Compound	Symmetry	Method	Result
LaYNi2Ge2	P-3m1	r²SCAN	electrons per atom (filled shells, Ni 3d) 8.9; band centre from the Fermi level (filled shells, Ni 3d) -1.71 eV; electrons per atom (filled shells, Ge 4s) 1.4; band centre from the Fermi level (filled shells, Ge 4s) -8.66 eV; electrons per atom (filled shells, Ge 4p) 3.2; band centre from the Fermi level (filled shells, Ge 4p) -2.47 eV
Rb4ThPu3Se8	R-3m	r²SCAN+rVV10	electrons per atom (filled shells, Pu 5f) 5.5; band centre from the Fermi level (filled shells, Pu 5f) -0.99 eV; electrons per atom (filled shells, Se 4p) 4.7; band centre from the Fermi level (filled shells, Se 4p) -3.50 eV
Ca2ScPuO6	P2_1/c	r²SCAN+U	electrons per atom (filled shells, O 2p) 4.9; band centre from the valence band top (filled shells, O 2p) -2.22 eV
PaNpVO6	P-31c	r²SCAN+U	electrons per atom (filled shells, Pa 6d) 1.6; band centre from the valence band top (filled shells, Pa 6d) -4.90 eV; electrons per atom (filled shells, Pa 5f) 1.5; band centre from the valence band top (filled shells, Pa 5f) -3.37 eV; electrons per atom (filled shells, Np 6d) 1.3; band centre from the valence band top (filled shells, Np 6d) -4.62 eV
Ti3Nb3Sn2	Pmm2	r²SCAN	electrons per atom (filled shells, Sn 5p) 3.1; band centre from the Fermi level (filled shells, Sn 5p) -3.14 eV
Tl2AgMgBr5	Cmc2_1	r²SCAN+rVV10	electrons per atom (filled shells, Tl 6s) 1.9; band centre from the valence band top (filled shells, Tl 6s) -3.80 eV; electrons per atom (filled shells, Tl 6p) 0.9; electrons per atom (filled shells, Ag 4d) 9.9; band centre from the valence band top (filled shells, Ag 4d) -2.24 eV; electrons per atom (filled shells, Br 4p) 5.5
BiHfSbO6	P-31c	r²SCAN	electrons per atom (filled shells, Bi 6s) 1.9; band centre from the valence band top (filled shells, Bi 6s) -8.45 eV; electrons per atom (filled shells, Bi 6p) 1.2; band centre from the valence band top (filled shells, Bi 6p) -4.25 eV; electrons per atom (filled shells, Hf 5d) 1.7; band centre from the valence band top (filled shells, Hf 5d) -3.81 eV
NH4B5O6(OH)4·2H2O	Aea2	r²SCAN+rVV10	electrons per atom (filled shells, N 2p) 4.2; band centre from the valence band top (filled shells, N 2p) -6.14 eV; electrons per atom (filled shells, H 1s) 0.4; band centre from the valence band top (filled shells, H 1s) -6.15 eV; electrons per atom (filled shells, B 2p) 1.1; band centre from the valence band top (filled shells, B 2p) -4.44 eV
La3IrAg	Pnma	r²SCAN	electrons per atom (filled shells, Ag 4d) 9.7; band centre from the Fermi level (filled shells, Ag 4d) -5.06 eV
Sr2ZnGaN	P2_1/m	r²SCAN	electrons per atom (filled shells, N 2p) 4.8; band centre from the Fermi level (filled shells, N 2p) -1.92 eV
C15 LaOs2	Fd-3m	r²SCAN	electrons per atom (filled shells, La 5d) 2.3; band centre from the Fermi level (filled shells, La 5d) -2.70 eV; electrons per atom (filled shells, La 4f) 0.3; band centre from the Fermi level (filled shells, La 4f) -1.58 eV; electrons per atom (filled shells, Os 5d) 6.9; band centre from the Fermi level (filled shells, Os 5d) -2.45 eV
HgSbF6	P4_2/mcm	r²SCAN	electrons per atom (filled shells, F 2p) 5.6; band centre from the valence band top (filled shells, F 2p) -4.94 eV
CaMg2Ga2	I4/mmm	r²SCAN	electrons per atom (filled shells, Ga 4s) 1.4; band centre from the Fermi level (filled shells, Ga 4s) -6.25 eV; electrons per atom (filled shells, Ga 4p) 3.3; band centre from the Fermi level (filled shells, Ga 4p) -1.85 eV
ordered Mg0.5Zn0.5Se	Pna2_1	r²SCAN+rVV10	electrons per atom (filled shells, Zn 3d) 10; band centre from the valence band top (filled shells, Zn 3d) -5.98 eV; electrons per atom (filled shells, Se 4p) 5.3; band centre from the valence band top (filled shells, Se 4p) -1.91 eV
Rb2TlBiF6	P2_1/c	r²SCAN	electrons per atom (filled shells, Bi 6s) 1.8; band centre from the valence band top (filled shells, Bi 6s) -8.05 eV; electrons per atom (filled shells, Bi 6p) 1.0; band centre from the valence band top (filled shells, Bi 6p) -4.69 eV; electrons per atom (filled shells, F 2p) 5.7; band centre from the valence band top (filled shells, F 2p) -3.40 eV
MoMn5Co6	Immm	r²SCAN	electrons per atom (filled shells, Mo 4d) 5.4; band centre from the Fermi level (filled shells, Mo 4d) -3.34 eV; electrons per atom (filled shells, Mn 3d) 5.7; band centre from the Fermi level (filled shells, Mn 3d) -2.19 eV; electrons per atom (filled shells, Co 3d) 7.8; band centre from the Fermi level (filled shells, Co 3d) -2.03 eV
Y2PtGe6	Amm2	r²SCAN	electrons per atom (filled shells, Y 4d) 2.2; band centre from the Fermi level (filled shells, Y 4d) -2.81 eV; electrons per atom (filled shells, Pt 5d) 8.9; band centre from the Fermi level (filled shells, Pt 5d) -4.50 eV; electrons per atom (filled shells, Ge 4s) 1.4; band centre from the Fermi level (filled shells, Ge 4s) -8.80 eV
RbNaCd2Sb2	P-3m1	r²SCAN+rVV10	electrons per atom (filled shells, Sb 5p) 4.6; band centre from the valence band top (filled shells, Sb 5p) -1.92 eV
La11Rh4Ga9	Cmmm	r²SCAN	electrons per atom (filled shells, Ga 4s) 1.2; band centre from the Fermi level (filled shells, Ga 4s) -6.00 eV; electrons per atom (filled shells, Ga 4p) 2.0; band centre from the Fermi level (filled shells, Ga 4p) -1.65 eV
CoGa2F9	C2/m	r²SCAN+U	electrons per atom (filled shells, Co 3d) 6.6; band centre from the valence band top (filled shells, Co 3d) -4.45 eV; electrons per atom (filled shells, Ga 4s) 0.4; band centre from the valence band top (filled shells, Ga 4s) -6.14 eV; electrons per atom (filled shells, Ga 4p) 0.5; band centre from the valence band top (filled shells, Ga 4p) -3.61 eV
C24H10Cl4N2	C2/c	r²SCAN+rVV10	electrons per atom (filled shells, Cl 3p) 4.9; band centre from the valence band top (filled shells, Cl 3p) -4.41 eV
NaP2Po	P2_1/m	r²SCAN+rVV10	electrons per atom (filled shells, P 3p) 3.4; band centre from the valence band top (filled shells, P 3p) -4.36 eV; electrons per atom (filled shells, Po 6p) 4.4; band centre from the valence band top (filled shells, Po 6p) -1.77 eV
TiNb2Ir3	Cmmm	r²SCAN	electrons per atom (filled shells, Ti 3d) 2.8; band centre from the Fermi level (filled shells, Ti 3d) -2.76 eV; electrons per atom (filled shells, Nb 4d) 4.2; band centre from the Fermi level (filled shells, Nb 4d) -2.90 eV; electrons per atom (filled shells, Ir 5d) 7.9; band centre from the Fermi level (filled shells, Ir 5d) -3.47 eV
CoSn3(PO4)4	Pm	r²SCAN+U	electrons per atom (filled shells, P 3p) 1.1; band centre from the valence band top (filled shells, P 3p) -7.25 eV; electrons per atom (filled shells, O 2p) 5.0; band centre from the valence band top (filled shells, O 2p) -5.10 eV